First-principles data

PET-OMat-S (machine-learned potential) predicts that rhombohedral BaSrPI (No. 160) has a unit cell volume (hexagonal axes) of 458.9 Å³, a number of atoms in the cell of 12 and a volume per atom of 38.24 Å³.
r2SCAN predicts that tetragonal Cs2SrCl4 (No. 139) has a conventional cell volume of 553.6 Å³ and a number of formula units Z of 2.
MS1 gives alpha-Ti (No. 194) a unit cell volume (2 atoms) of 34.74 Å³.
HSE06 predicts that monoclinic ordered Ba2Sn0.5Ge0.5O4 (No. 6) has a unit cell volume of 262.0 Å³ and a number of atoms in the cell of 14.
r2SCAN+rVV10 predicts that Er2C2Te (C2/m) has a unit cell volume of 189.6 Å³, a number of atoms in the cell of 10 and a volume per atom of 18.96 Å³.
r2SCAN predicts that orthorhombic ZnRuGa (No. 47) has a unit cell volume (Z = 1) of 49.93 Å³ and a volume per atom of 16.64 Å³.
r2SCAN+U predicts that monoclinic AgCrO2(SO4) (No. 11) has a volume of the conventional unit cell of 241.7 Å³ and a number of formula units Z of 2.
optB86b-vdW predicts that trigonal Y3SbTe2 (No. 164) has a volume of the conventional unit cell (Z = 1) of 173.6 Å³.
SevenNet-0 (machine-learned potential) predicts that AlPO2S2 (P1) has a unit cell volume of 119.0 Å³, a number of formula units Z of 1 and a volume per atom of 19.83 Å³.
HSE06 predicts that orthorhombic NbW2Mo3 (No. 38) has a volume of the unit cell of 190.7 Å³, a number of atoms in the cell of 12 and a volume per atom of 15.89 Å³.
r2SCAN predicts that tetragonal MnFe4N5 (No. 87) has a volume of the conventional unit cell of 182.4 Å³ and a number of formula units Z of 2.
PBEsol predicts that MgZnO2 (Pmn21) has a cell volume V (8 atoms) of 94.86 Å³.
PBEsol predicts that cubic KFeF3 (No. 221) has a volume of the unit cell (5 atoms) of 68.56 Å³.
r2SCAN predicts that Sr2HgAsSb (Cmc21) has a unit cell volume of 626.1 Å³ and a number of atoms in the cell of 20.
PBEsol gives TaGe (I41md) a unit-cell volume of 139.9 Å³ and a number of formula units Z of 4.
SevenNet-l3i5 (machine-learned potential) gives CsScSeTe (Pmm2) a conventional cell volume of 180.4 Å³ and a number of formula units Z of 1.
HSEsol predicts that monoclinic In16Ga15Si2P31 (No. 6) has a unit cell volume of 1433 Å³ and a number of formula units Z of 1.
HSE06 predicts that calciotantite (CaTa4O11) has a unit cell volume (32 atoms) of 410.2 Å³.
r2SCANh predicts that orthorhombic Ba5Ga6O14 (No. 36) has a cell volume V of 1612 Å³ and a number of formula units Z of 4.
MACE-MPA-0 (machine-learned potential) predicts that monoclinic Sr2ZnN2O8 (No. 12) has a unit cell volume of 362.5 Å³, a number of formula units Z of 2 and a volume per atom of 13.94 Å³.
r2SCAN gives orthorhombic ordered Sn0.5Si0.5PbO4 (No. 71) a cell volume V of 285.3 Å³, a number of atoms in the cell of 24 and a volume per atom of 11.89 Å³.
SevenNet-0 (machine-learned potential) predicts that TaCr2Co5 (Cmmm) has a volume of the unit cell (16 atoms) of 187.1 Å³.
MACE-MPA-0 (machine-learned potential) predicts that tetragonal Bi4As (No. 139) (remark: doubtful: it relaxed to a cell whose proportions differ from the given one's by over 8%) has a cell volume of 294.6 Å³, a number of formula units Z of 2 and a volume per atom of 29.46 Å³.
r2SCAN gives SrMoSe3 (Pm-3m) a unit cell volume of 125.3 Å³, a number of formula units Z of 1 and a volume per atom of 25.06 Å³.